Within r²SCAN+U+rVV10, VF4 (space group P21/c) is found to have a volume of the conventional unit cell of 120.6 Å³, a number of formula units Z of 2 and a volume per atom of 12.06 Å³. Within PET-OMAD-S (machine-learned potential), NbCuZn2 (space group #123) is found to have a volume of the conventional unit cell of 55.75 Å³ and a number of formula units Z of 1. Within LDA, KPO3 (space group R3m) is found to have a volume of the conventional unit cell (hexagonal axes) of 219.3 Å³, a number of formula units Z of 3 and a volume per atom of 14.62 Å³. NaSb (space group #14) was studied in LAK, where its volume of the conventional unit cell equals 493.8 Å³ and its number of atoms in the cell equals 16. PdSeO3 (palladium selenite) (space group #11) was studied in r²SCAN+rVV10, where its volume of the conventional unit cell equals 150.1 Å³ and its number of atoms in the cell equals 10. CsCrTe2 (space group R3m) was studied in r2SCAN, where its volume of the conventional unit cell (hexagonal axes) equals 395.3 Å³ and its number of atoms in the cell equals 12. Within r2SCAN, VBe4C3 (space group R-3m) is found to have a volume of the conventional unit cell (hexagonal axes, Z = 3) of 175.4 Å³. Ca3S2Se (space group #164) was studied in PBEsol, where its volume of the conventional unit cell equals 140.2 Å³, its number of formula units Z equals 1 and its volume per atom equals 23.36 Å³. Sc3VCo4 (space group P4/mmm) was studied in r2SCAN, where its volume of the conventional unit cell (8 atoms) equals 113.2 Å³ and its volume per atom equals 14.15 Å³. CdZnSe2 (space group #26) was studied in r²SCAN+SOC, where its volume of the conventional unit cell equals 205.2 Å³ and its number of formula units Z equals 2. Within GFN1-xTB (tight binding), SnSi2 (space group #225) is found to have a volume of the conventional unit cell of 261.7 Å³, a number of atoms in the cell of 12 and a volume per atom of 21.81 Å³. Within SCAN, HfRh (space group #221) is found to have a volume of the conventional unit cell of 33.68 Å³ and a number of atoms in the cell of 2. Within MACE-MPA-0 (machine-learned potential), Na3H6VO7 (space group #146) is found to have a volume of the conventional unit cell (hexagonal axes) of 508.1 Å³, a number of atoms in the cell of 51 and a volume per atom of 9.963 Å³. Within r2SCAN, BaTe2 (space group C2/c) is found to have a volume of the conventional unit cell (12 atoms) of 498.8 Å³. h-MgO (space group P63/mmc) was studied in rigid-ion Morse (force field), where its volume of the conventional unit cell (4 atoms) equals 45.21 Å³ and its volume per atom equals 11.30 Å³. V2Ir3Ga (space group #123) was studied in PBEsol, where its volume of the conventional unit cell equals 81.37 Å³ and its number of atoms in the cell equals 6. Within r2SCAN, MgCdSe2 (space group P21/m) is found to have a volume of the conventional unit cell of 197.5 Å³ and a number of formula units Z of 2. Within r2SCAN, Ag5Br2F3 (space group #12) is found to have a volume of the conventional unit cell of 366.0 Å³ and a number of formula units Z of 2. Within rSCAN, GaAs (gallium(III) arsenide) (space group #166) is found to have a volume of the conventional unit cell (hexagonal axes) of 279.0 Å³ and a number of formula units Z of 6. Within LDA, 2H-WS2 (space group P63/mmc) is found to have a volume of the conventional unit cell (6 atoms) of 101.7 Å³. Ga2AsSb (space group #156) was studied in r2SCAN, where its volume of the conventional unit cell equals 103.1 Å³, its number of atoms in the cell equals 4 and its volume per atom equals 25.78 Å³. beta-manganese(II) sulfide was studied in revPBE+D3 (remark: D3 may have made this false), where its volume of the conventional unit cell (8 atoms) equals 152.9 Å³. Ni9Tl5B4 (space group #191) was studied in PBE, where its volume of the conventional unit cell (18 atoms) equals 250.7 Å³. Sn2S2SeTe (space group #156) was studied in LDA, where its volume of the conventional unit cell equals 144.6 Å³ and its number of atoms in the cell equals 6.